Formula  Symmetry  Case  Method  Remark  Result
CsBePuSe3  P21/m  -  r²SCAN+rVV10  -  electron effective mass 21.00 m_e
amorphous Ga₁₂Ge₁₁.₅Sb₂₄Te₄₄.₁Se₈.₄  -  -  r²SCAN+D3  a learned potential made the glass  theoretical gap without tail states 1.08 eV
LaMg3Ag2  C2/m  -  r2SCAN  -  plasma frequency 3.75 eV; rms Fermi velocity 4.15 ×10⁵ m/s; resistivity times mean free path 15.9 ×10⁻¹⁶ Ω m²; lowest plasma frequency 3.03 eV; highest plasma frequency 4.35 eV; resistivity times mean free path along best axis 12.2 ×10⁻¹⁶ Ω m²
6H-BaFeO₃  P6₃/mmc  -  HSE06  doubtful: it includes the strain energy of another functional's geometry  formation energy -2.0 eV/atom
AuCu3-type YbSn₃(111) surface  -  -  r2SCAN  -  work function 3.9 eV
SrCaZnP₂  Cmc2₁  vacant zinc site (Va_Zn), in the growth limit that most favours this defect  r²SCAN with HSE06 band edges  further charges may be stable  formation energy with Fermi level in mid gap 1.16 eV
Ti5AgGa3  P63/mcm  -  r2SCAN  -  resistivity times mean free path along worst axis 48.9 ×10⁻¹⁶ Ω m²; spin polarisation of current 7 %
Sc₂Pd₉Cu  P4/mmm  -  r2SCAN  -  field gradient Vzz (Sc) -0.28 ×10²¹ V/m²; field gradient's asymmetry (Sc) 0.00; quadrupole coupling size (Sc) 1.49 MHz; highest NQR line (Sc) 0.319 MHz; field gradient Vzz (Cu) -0.46 ×10²¹ V/m²; field gradient's asymmetry (Cu) 0.00
Ba₂SeO₅  I4mm  -  r²SCAN with independent particles and HSE06's gap, where absorption reaches 1 per μm  0.79 eV above the gap  photon energy at which absorption reaches 1 per μm 4.82 eV
CoPt₃  P4/mmm  -  PET-OMat-S (machine-learned potential)  -  elastic constant C44 85.91 GPa; Poisson's ratio (Hill average) 0.327; longitudinal speed of sound in a polycrystal 4.091 km/s; transverse speed of sound in a polycrystal 2.074 km/s; elastic Debye temperature 283.6 K
Y6Ag5Sn  Immm  -  r2SCAN  -  unscreened plasma energy of free electrons 3.01 eV; least unscreened plasma energy over polarisations 2.57 eV; lowest plasmon 11.53 eV; plasmonic quality −ε1/ε2 at 633 nm 0.12; sunlight absorbed by an opaque piece 46 %; daylight through a 10 nm film 41 %
HfRh5  Cmmm  at 8 GPa  r2SCAN  -  lattice constant a 3.828 Å; lattice constant b 11.62 Å; lattice constant c 3.831 Å; density 13.50 g/cm³; mean distance to the nearest neighbour 2.681 Å; shortest distance from Hf to its first shell of neighbours 2.708 Å
Hf2VS3Se3  R3  -  rVV10  -  lowest optical phonon at the zone centre (negative if imaginary) 57.76 cm⁻¹
Zn₂Ga₉Al  P4/mmm  -  r2SCAN  -  absorption of a small sphere in water (400 to 700 nm) 2.5 μm²/μm³; absorption of a small sphere in water (700 to 1350 nm) 0.56 μm²/μm³
K2GePoO6  R3  -  r2SCAN  -  volume 15 Å³/atom
RhPtAgAl  F-43m  external pressure of 10 GPa  HSE06  -  volume 14 Å³/atom